Simulation summary

[DFT (r2SCAN)] AgAu4Sn (space group No. 12): field gradient Vzz (Ag) = 3.86 ×10²¹ V/m², field gradient's asymmetry (Ag) = 0.23, field gradient Vzz (Sn) = -2.96 ×10²¹ V/m², field gradient's asymmetry (Sn) = 0.12
[DFT (r2SCAN)] Sn6SiGe3 (space group Imm2): mean distance from Ge to its 4 nearest neighbours = 2.606 Å
[DFT (r2SCAN)] Er2Ni2Pb (space group No. 65): electrons per atom (filled shells, Er 5d) = 2.2, band centre from the Fermi level (filled shells, Er 5d) = -2.45 eV, electrons per atom (filled shells, Ni 3d) = 8.9, band centre from the Fermi level (filled shells, Ni 3d) = -1.96 eV, electrons per atom (filled shells, Pb 6s) = 1.5, band centre from the Fermi level (filled shells, Pb 6s) = -9.07 eV
[DFT (r2SCAN)] La4RhSn (space group No. 15): states at the Fermi level = 0.79 per eV per atom